With r2SCAN, we obtain for the (100) surface of CaTa2O6 (Pm-3) (ending in half a plane of CaO2 over O, from the bulk band edges) a surface electron affinity of 4.2 eV.
Calculations on Pb2PtSeS2 (C2/c) with MACE-MPA-0 (machine-learned potential) (remark: without LO-TO splitting) yield a highest optical phonon frequency at Γ of 283 1/cm.
With PBEsol, we obtain for ordered CdS0.25Se0.75 (P-4m2) a lowest zone-centre optic mode frequency (negative when imaginary) of 37.80 1/cm, a mean κ_lat (T = 300 K) of 7.879 W/(m·K), a lattice contribution to the thermal conductivity normal to the c axis at room temperature of 8.010 W/(m·K), a c-axis component of the lattice thermal conductivity tensor at room temperature of 7.618 W/(m·K) and a lattice thermal conductivity (κxx + κyy + κzz)/3 at room temperature with one isotope per element of 8.092 W/(m·K).
Calculations on I4/mmm Sr2ZnN2(001) on P21/m PbTi3O7(001) with r2SCAN+rVV10 with HSE06 band edges yield a VBM of Sr2ZnN2 relative to PbTi3O7 of 1.65 eV and a CBM of Sr2ZnN2 relative to PbTi3O7 of -0.0121 eV.
With r2SCAN, we obtain for NaLi4Pa3Se8 (R-3m) a Pa 6d PDOS per atom integrated over occupied states of 2.4, a Pa 5f PDOS per atom integrated over occupied states of 1.9, a Pa 5f-band center vs. EF (occupied states) of -1.10 eV, a Se 4p PDOS per atom integrated over occupied states of 4.7 and a Se 4p-band center vs. EF (occupied states) of -3.48 eV.
Calculations on Ni3InN (Pm-3m) (double counting: fixed, bands: r2scan, kelvin: 600) with r2SCAN+DMFT at 600 K with a fixed double counting, paramagnetic yield a band gap of the paramagnetic state from DMFT of 0.0 eV, a mass enhancement m*/m from DFT+DMFT of 1.30, a DMFT Sommerfeld coefficient per mole of formula units of 3.6 mJ/(mol K²), a DMFT long-time local moment along one axis in the paramagnetic state, maximum over sites of 0.03 Bohr magnetons and a largest equal-time local moment along one axis in DMFT of 1.01 Bohr magnetons.
Calculations on Ir3Sn2Ge2 (C2/m) with r2SCAN yield a CIELAB lightness L* of 76, a colour parameter a* of -2, a b* of 3 and a chroma C* of 4.
With r2SCAN, we obtain for Rh6Zn5B (Immm) a first-neighbor distance r(Rh–B) of 2.35 Å and a first-neighbor distance r(Rh–Zn) of 2.48 Å.
With r2SCAN, we obtain for a random alloy of Rh0.75Zr2.25N4 (Pnma) a mean absolute spin magnetic moment within Rh atomic spheres of 0.12 Bohr magnetons.
With r2SCAN, we obtain for LiMoS2 (P-1) a shear modulus of 57 GPa and a Young's modulus of 139 GPa.
With the study of a defect in HSE06 (with r2SCAN+rVV10's lattice and size correction), we obtain for Br on Te's site in BiMg3Al5Te9 (P1) a defect acceptor charge transition level (CTL) relative to EV from the HSE06 hybrid functional of 1.59 eV, a HSE06 depth of the defect's deepest level from the nearer band edge of 0.75 eV and a Br donor level below the conduction band minimum (HSE06) of 0.75 eV.
Calculations on CaC2As2 (Pm) with r2SCAN yield a net spin moment of 0.0 μB/atom.
Calculations on CuHPO4 (R-3) with r2SCAN yield a calculated lowest direct bandgap of 1.68 eV.
With r2SCAN+rVV10, we obtain for K3GdAs2S8 (C2/c) a maximum phonon wavenumber of 469 1/cm, a frequency of the uppermost LO branch as q → 0 of 467 1/cm, an average phonon wavenumber of 188 1/cm, a Debye characteristic temperature from the first moment of the phonon spectrum of 361 K, a maximum phonon gap of 115 1/cm and a phonon zero-point energy EZP of 35.0 meV atom⁻¹.
Calculations on Mo2Co21B6 (Fm-3m) with r2SCAN yield a first-neighbor distance r(Co–B) of 2.06 Å, a shortest Co–Co bond length of 2.32 Å and a first-neighbor distance r(Mo–Co) of 2.38 Å.
With r2SCAN+U+rVV10, we obtain for HgNiCl5 (C2/c) an n-type DOS effective mass of 2.4 m_0, an effective density of states for electrons at room temperature of 9.6e+19 cm^-3, an energy distance to the next-lowest conduction band with the same spin orientation of 1.46 eV, a hole eff. mass of 4.9 m_0, a valence-band density-of-states effective mass of 6.8 m_0 and an effective density of states in the valence band at room temperature of 4.4e+20 cm^-3.
Calculations on scheelite-type YVO4 (I41/a) with r2SCAN yield a density of 4.78 g/cm³, a formation energy with respect to competing phases of 24 meV atom⁻¹ and a cohesion energy of 6.63 eV atom⁻¹. In the lab, YVO4 (I41/amd) shows a density of 4.23 g/cm³ (single crystal, 300 K).
Calculations on a native Y interstitial in xenotime YPO4 (defect formation energy minimized over growth conditions) with r2SCAN with HSE06 band edges yield a ΔEf(q = +3) with the Fermi energy at the VBM of -5.41 eV, a ΔEf(q = +2) with the Fermi energy at the VBM of -1.26 eV, a ΔEf(q = +1) with the Fermi energy at the VBM of 2.60 eV, a ΔEf(q = 0) with the Fermi energy at the VBM of 8.23 eV, a ΔEf(q = -1) with the Fermi energy at the VBM of 13.17 eV and a ΔEf(q = -2) with the Fermi energy at the VBM of 20.18 eV.
Calculations on Ti2ZnGe3 (Amm2) (biaxial ε∥ = -2%, (100) plane) with r2SCAN yield a calculated band-gap energy of 0.0 eV.
Calculations on SrMgLaIn (P4mm) with PBEsol (remark: without LO-TO splitting) yield a highest optical phonon frequency at Γ of 175 1/cm.
With r2SCAN, we obtain for Ta6WFe (I4/mmm) a mean Bader charge on tantalum atoms of 0.25 e, a mean Bader charge on tungsten atoms of -0.94 e and a mean Bader charge on iron atoms of -0.58 e.
Calculations on CaPdGaSn (R3m) with r2SCAN yield an ε2 at 3 eV excluding the intraband (Drude) term of 9.8 and an ε2 at 5 eV excluding the intraband (Drude) term of 6.3.
With r2SCAN, we obtain for NiAl8 (I4/mmm) a shortest Al–Al bond length of 2.66 Å and a first-neighbor distance r(Ni–Al) of 2.70 Å.
Calculations on amorphous Hf74Sr26 oxide with r2SCAN+rVV10 (remark: a learned potential made the glass; this method failed its lab check; its conductivities tend to be low) yield an Allen-Feldman thermal conductivity at room temperature of 0.734 W/(m·K) and a thermal diffusivity (300 K) of 0.311 mm²/s.
With r2SCAN, we obtain for the a-SiO2–Be3Pt interface (remark: a learned potential made the glass) an effective metal work function of 4.125 eV and a work function of the separated electrode of 4.333 eV.
Calculations on YMg2Au4Ga (R-3m) with r2SCAN yield a real part ε1 of the complex permittivity for 633 nm light of -11 and an imaginary part of the dielectric function at 633 nm of 23.
Calculations on La2CoSi2 (C2/m) with r2SCAN yield a net spin moment of 0.0 μB/atom.
Calculations on amorphous Mo40Al23Y20Zr17 with r2SCAN (remark: a learned potential made the glass; this method failed its lab check) yield a κ_total at room temperature of 4.64 W/(m·K), an electronic thermal conductivity at room temperature of 4.14 W/(m·K) and a lattice thermal conductivity at room temperature of 0.50 W/(m·K).
Calculations on Heusler Co2NbAl (Fm-3m) with the RPA on formation and cohesion (on r2SCAN's orbitals) yield a RPA cohesive energy of 5.01 eV atom⁻¹.
With HSE06, we obtain for CuZnRhF6 (P42nm) a calculated band-gap energy of 1.3 eV.
Calculations on LiMgAsO4 (Pnma) (evaluated at temperature T = 300 K) with r2SCAN yield a frequency at which the normalised accumulated lattice thermal conductivity for 100 nm crystallites reaches 50% of 79 1/cm and a frequency at which the normalised accumulated lattice thermal conductivity for 100 nm crystallites reaches 90% of 209 1/cm.
With r2SCAN, we obtain for Ag2GaAl6 (Immm) a PDOS(EF) of silver 4d orbitals per eV per atom of Ag of 0.087, a PDOS(EF) of gallium 4s orbitals per eV per atom of Ga of 0.24, a PDOS(EF) of gallium 4p orbitals per eV per atom of Ga of 0.17 and a PDOS(EF) of aluminum 3p orbitals per eV per atom of Al of 0.27.